First-principles data

crystal & symmetry & theory & result \\
\hline
Cr2LiF6 & Pc, No. 7 & r²SCAN & volume of the conventional unit cell (Z = 2) 202.1 Å³; volume per atom 11.23 Å³ \\
ZnPbTe2 & P3m1, No. 156 & LDA & volume of the conventional unit cell (Z = 3) 328.2 Å³; volume per atom 27.35 Å³ \\
SrAlSi5O2N7 & P1 & r²SCAN & volume of the conventional unit cell (Z = 1) 195.4 Å³; volume per atom 12.21 Å³ \\
Bi2CuO4 & P42/mbc & r²SCAN & volume of the conventional unit cell (28 atoms) 469.8 Å³ \\